HfTiCu (Cmmm, no. 65) by optB88-vdW -> unit cell volume (12 atoms) 203.9 Å³, volume per atom 17.00 Å³
Zr₃Ni₃Sb₄ (I4̄3d, no. 220) by DFT-r2SCAN -> unit cell volume 751.6 Å³, number of atoms in the cell 40
La₂Pd₂Tl (P4/mbm, no. 127) by DFT-r2SCAN -> volume of the conventional unit cell (10 atoms) 250.8 Å³
PdAuSn₈ (P2/c, no. 13) by PET-OMAD-S (machine-learned potential) -> volume of the unit cell (Z = 2) 482.7 Å³, volume per atom 24.13 Å³